{"formula": "HgCd3Te4", "sg": "P-4m2", "xc": "DFT-PBEsol", "formation energy [eV atom⁻¹]": -0.32}
{"formula": "Ti3FeRu2 intermetallic", "sg": "P4/mmm", "xc": "DFT-r2SCAN", "formation energy [eV atom⁻¹]": -0.63}
{"formula": "MgCd2ZnSi4As8", "sg": "P-4", "xc": "DFT-HSE06", "formation energy [eV atom⁻¹]": -0.25}
{"formula": "strontium yttrium silver telluride (Sr2YAgTe4)", "sg": "P2/m", "xc": "DFT (LDA)", "remark": "doubtful: it includes the strain energy of another functional's geometry", "formation energy [eV atom⁻¹]": -1.22}
{"formula": "calcium palladium arsenide (Ca2Pd6As)", "sg": "C2/m", "xc": "DFT-r2SCAN", "formation energy [eV atom⁻¹]": -0.66}
{"formula": "CrB-type yttrium monosilicide", "xc": "BLYP", "formation energy [eV atom⁻¹]": -0.72, "measured": "formation enthalpy -135 kJ/mol (298 K)"}
{"formula": "Rb2KNaCu2Sb2", "sg": "Pm", "xc": "PET-OMat-S (machine-learned potential)", "formation energy [eV atom⁻¹]": -0.27}
{"formula": "gadolinium rhodium silicide (GdRh2Si2)", "sg": "I4/mmm", "xc": "LAK", "formation energy [eV atom⁻¹]": -1.08}
{"formula": "MnFeAl4 intermetallic", "sg": "P4/mmm", "case": "nonmagnetic calculation", "xc": "DFT-r2SCAN", "formation energy [eV atom⁻¹]": -0.15}
{"formula": "NaCu2ScB2S6", "sg": "P-3", "xc": "HSEsol", "formation energy [eV atom⁻¹]": -0.91}
{"formula": "SrScPt2Zn intermetallic", "sg": "I-4m2", "xc": "optB86b-vdW", "remark": "doubtful: it includes the strain energy of another functional's geometry", "formation energy [eV atom⁻¹]": -0.89}
{"formula": "ZrRuAu2 intermetallic", "sg": "P4/mmm", "xc": "AM05", "formation energy [eV atom⁻¹]": -0.42}
{"formula": "FePd1−xNix (x = 0.25)", "sg": "P4/mmm", "case": "random alloy", "xc": "DFT-r2SCAN", "formation energy [eV atom⁻¹]": -0.10}
{"formula": "Sc2Ge5Te9", "sg": "P31m", "xc": "r²SCAN+rVV10", "formation energy [eV atom⁻¹]": -0.48}
{"formula": "Sc2Pt2Pd2ZnCd", "sg": "P-4m2", "case": "superlattice period 1 + 1", "xc": "DFT (LDA)", "remark": "doubtful: it includes the strain energy of another functional's geometry", "formation energy [eV atom⁻¹]": -0.85}
{"formula": "Y4N2Se2S", "sg": "C2/m", "xc": "DFT-r2SCAN", "formation energy [eV atom⁻¹]": -2.17}